Simulation summary

[DFT-r2SCAN] CaBiTaO5 (Pbca): free path beyond which half of the heat is carried at 300 K by the Boltzmann equation in r2SCAN = 5.7 nm, share of the heat-carrying phonons' scattering that is by four-phonon collisions at 300 K by the Boltzmann equation in r2SCAN = 8.5 %
[DFT-HSE06] cubic zinc selenide, In_Zn-V_Se pair: binding energy (positive if they attract) (Fermi level at the valence band's top) = -1.16 eV, binding energy (positive if they attract) (Fermi level at mid-gap) = 0.65 eV, binding energy (positive if they attract) (Fermi level at the conduction band's bottom) = 1.80 eV, binding energy (positive if they attract) (between neutral defects) = 1.32 eV
[DFT-r2SCAN] SrP3 (C2/m): shear modulus = 29.6 GPa, Young's modulus = 74.4 GPa, Poisson ratio = 0.26, density = 3.34 g/cm³, hydrostatic bulk modulus = 50.5 GPa, universal anisotropy index = 0.89
[DFT-r2SCAN] SrTiPd2 (P4/mmm): absorption of a small sphere in water (400 to 700 nm) = 23 μm²/μm³, absorption of a small sphere in water (700 to 1350 nm) = 4.7 μm²/μm³
[PBEsol+DMFT at 600 K with J = 0.1 eV and a fixed double counting, paramagnetic] TiNb₃S₆ (Cmc2₁, #36), j: 0.1, double counting: fixed, bands: pbesol, kelvin: 600: paramagnet's gap by DMFT = 0.0 eV, mass enhancement by DMFT = 1.40, electronic heat capacity coefficient γ by DMFT, per formula unit = 18.6 mJ/(mol K²), paramagnet's largest lasting local moment along one axis by DMFT = 0.37 μB, largest instantaneous local moment along one axis by DMFT = 1.59 μB
[r2SCAN+rVV10] film of Ca₃GeO(001) (Imma) on cadmium telluride (110) (F4̄3m): work of separation = 1.21 J/m², shortest distance across = 2.72 Å, interface dipole = -2.02 eV
[r2SCAN+U] Mg2FeMoO6 (P1): field gradient Vzz (Fe) = 15.5 ×10²¹ V/m², field gradient's asymmetry (Fe) = 0.20, field gradient Vzz (Mo) = 5.40 ×10²¹ V/m², field gradient's asymmetry (Mo) = 0.62, quadrupole coupling size (Mo) = 2.87 MHz, highest NQR line (Mo) = 0.810 MHz
[DFT-r2SCAN] VPd₃ (P6₃/mmc, #194): formation energy = -0.29 eV/atom
[vdW-DF3-opt2] ruthenium diboride (RuB₂) (R3̄m, #166): formation energy = -0.20 eV/atom
[DFT-r2SCAN] Ho₂V₂C₃ (C2/m, #12), (201̄) surface: work function = 3.01 eV
[r2SCAN+rVV10] film of niobium phosphide (001) (I4₁md) on zinc fluoride (100) (P4₂/mnm): shortest distance across = 2.10 Å
[DFT-r2SCAN] Hf3Zr3FeBi2 (P-62m): volume = 21.9 Å³/atom
[DFT-r2SCAN] LaOS (Cmce, #64): percent change of axes for 1 percent of volume (a) = 0.42, percent change of axes for 1 percent of volume (b) = 0.29, percent change of axes for 1 percent of volume (c) = 0.29
[r2SCAN+D4] Y₂GeCl₂ (R3̄m, #166): density = 4.00 g/cm³, energy above competing phases = -44 meV/atom
[r2SCAN0] layered lithium cobalt oxide (R3̄m, #166) (remark: the highest of several in any direction): LO phonon at Γ = 770 cm⁻¹
[r2SCAN with HSE06 band edges] CaTi2O4-type magnesium aluminate, point defect N_O, site 4a at 0 0 0, in the growth that favours it most (remark: further charges may be stable): formation energy with Fermi level at valence band top (charge 0) = 1.82 eV, formation energy with Fermi level at valence band top (charge -1) = 4.26 eV